{"formula": "Br8CdF32Rb6", "sg": "P422", "xc": "r²SCAN+rVV10", "unit-cell volume (Z = 1) [Å³]": 850.7}
{"formula": "BeCl6GeNa2", "sg": "R3", "xc": "r²SCAN+rVV10", "unit cell volume (hexagonal axes, Z = 3) [Å³]": 729.9}
{"formula": "tetragonal zircon BiO4V", "sg": "I4_1/amd", "xc": "MACE-MPA-0 (machine-learned potential)", "unit cell volume [Å³]": 355.4, "number of atoms in the cell": 24}
{"formula": "PdS2Tl2", "sg": "Pbam", "xc": "r²SCAN+rVV10", "unit cell volume (10 atoms) [Å³]": 233.4}
{"formula": "Au6CuLa8Li", "sg": "Fmm2", "xc": "DFT-r2SCAN", "unit-cell volume (64 atoms) [Å³]": 1760, "volume per atom [Å³]": 27.50}
{"formula": "Ga2InN6Sc3", "sg": "R3", "xc": "DFT-PBE", "conventional cell volume (hexagonal axes) [Å³]": 496.1, "number of formula units Z": 3}
{"formula": "Ag2GaInTe4", "sg": "I-4", "xc": "r²SCANh", "unit-cell volume [Å³]": 515.7, "number of formula units Z": 2}
{"formula": "Al5Ni4Ru", "sg": "C2/m", "xc": "SevenNet-l3i5 (machine-learned potential)", "unit cell volume (Z = 2) [Å³]": 248.5}
{"formula": "Hf6N3Zn", "sg": "P2_1/m", "xc": "DFT-r2SCAN", "conventional cell volume [Å³]": 304.8, "number of atoms in the cell": 20}
{"formula": "Cl3H2IK6", "sg": "C2/m", "xc": "r²SCAN+rVV10", "volume of the conventional unit cell [Å³]": 739.7, "number of atoms in the cell": 24}
{"formula": "GaIn2N4Sc", "sg": "R3m", "xc": "DFT (LDA)", "unit cell volume (hexagonal axes) [Å³]": 270.1, "number of formula units Z": 3, "volume per atom [Å³]": 11.25}
{"formula": "F6PbRbRh", "sg": "F-43m", "xc": "DFT (LDA)", "cell volume (Z = 4) [Å³]": 488.3}
{"formula": "Na2TiCrS4", "sg": "P2/m", "xc": "DFT-r2SCAN", "volume of the conventional unit cell (8 atoms) [Å³]": 146.5}
{"formula": "ReS2Se2Sn", "sg": "P3m1", "xc": "rev-vdW-DF2", "conventional cell volume (Z = 1) [Å³]": 130.6}
{"formula": "CaHfO2", "sg": "R3m", "xc": "DFT-PBEsol", "cell volume V (hexagonal axes, Z = 3) [Å³]": 203.5}
{"formula": "NiRu", "sg": "P4/mmm", "xc": "revPBE", "cell volume V [Å³]": 25.11, "number of atoms in the cell": 2}
{"formula": "TaSi2C2Sn", "sg": "P3m1", "xc": "DFT-r2SCAN", "unit cell volume [Å³]": 85.55, "number of formula units Z": 1}
{"formula": "O2Ti", "sg": "P6_422", "xc": "SevenNet-0 (machine-learned potential)", "conventional cell volume (9 atoms) [Å³]": 181.3}
{"formula": "Ag2AsSe4Sn", "sg": "P1", "xc": "DFT-r2SCAN", "cell volume V [Å³]": 187.1, "number of formula units Z": 1}
{"formula": "GaTaO4", "sg": "Pnc2", "xc": "SevenNet-0 (machine-learned potential)", "cell volume [Å³]": 132.4, "number of atoms in the cell": 12, "volume per atom [Å³]": 11.04}
{"formula": "CsCl-type LiAu", "sg": "Pm-3m", "xc": "DFT-r2SCAN", "volume of the unit cell [Å³]": 29.98, "number of atoms in the cell": 2}
{"formula": "InNTi3", "sg": "Cmmm", "xc": "MACE-MPA-0 (machine-learned potential)", "unit-cell volume [Å³]": 312.4, "number of atoms in the cell": 20, "volume per atom [Å³]": 15.62}
{"formula": "Cs2F6FeTl", "sg": "Fm-3m", "xc": "r²SCAN+U", "conventional cell volume [Å³]": 785.2, "number of formula units Z": 4, "volume per atom [Å³]": 19.63}
{"formula": "Ag2HgSe2SnTe2", "sg": "P1", "xc": "HSE06+D3", "unit cell volume (Z = 1) [Å³]": 235.4, "volume per atom [Å³]": 29.43}
{"formula": "B4CrMn", "sg": "P6/mmm", "xc": "DFT-r2SCAN", "remark": "doubtful", "volume of the unit cell (Z = 2) [Å³]": 94.56}
{"formula": "Ta2W3", "sg": "C2/m", "xc": "MACE-MPA-0 (machine-learned potential)", "unit cell volume [Å³]": 168.8, "number of atoms in the cell": 10}
{"formula": "AlO6RuSr2", "sg": "Fm-3m", "xc": "DFT-HSE06", "remark": "not the ground state", "cell volume (40 atoms) [Å³]": 452.6}
{"formula": "Cu2Si", "sg": "Cmmm", "xc": "DFT-r2SCAN", "conventional cell volume [Å³]": 142.9, "number of formula units Z": 4, "volume per atom [Å³]": 11.91}
{"formula": "Ba2O3Zn", "sg": "C2/c", "xc": "rigid-ion Morse (force field)", "conventional cell volume (48 atoms) [Å³]": 837.6}
{"formula": "Tm3Pd4Ge4", "sg": "Immm", "xc": "DFT-r2SCAN", "cell volume V [Å³]": 398.6, "number of formula units Z": 2}
{"formula": "SrAlF6", "sg": "Fm-3m", "xc": "HSEsol", "volume of the conventional unit cell (Z = 4) [Å³]": 581.7}
{"formula": "ordered PbSe0.75Te0.25", "sg": "R-3m", "xc": "PET-MAD-S 1.6 (machine-learned potential)", "cell volume V (hexagonal axes) [Å³]": 743.4, "number of atoms in the cell": 24}